compound & space group & system & method & remark & result \\
\hline
AuTi$_2$S$_4$ & Fd-3m & - & DFT (r2SCAN) & - & ħω_p (intraband, unscreened) 2.02 eV; lowest plasmon energy 19.20 eV; solar energy absorption of an opaque layer 62 %; T$_{vis}$ of a 10 nm film 39 %; ⟨ε$_2$^inter⟩ (800–2500 nm) 11 \\
NaY(SeO$_3$)$_2$ & Pna2$_1$ & - & DFT (r2SCAN) & - & single-crystal elastic constant C44 23.1 GPa; single-crystal elastic constant C55 28.6 GPa; single-crystal elastic constant C66 30.0 GPa \\
orthorhombic CoSe2 & Pnnm & dilute Mn solute & DFT (r2SCAN) & it replaces Co & solution energy at the solubility limit 0.93 eV; volume change 1.4 Å³ per solute atom; magnetic moment of the solute atom -1.6 μ_B \\
Sc$_4$PdPt$_2$Zn & R-3m & - & DFT (r2SCAN) & - & ħω_p (intraband, unscreened) 4.85 eV; smallest principal value of unscreened ħω_p 4.56 eV; lowest plasmon energy 13.00 eV; plasmonic quality factor −ε$_1$/ε$_2$ at 633 nm 0.61; solar energy absorption of an opaque layer 40 %; T$_{vis}$ of a 10 nm film 57 % \\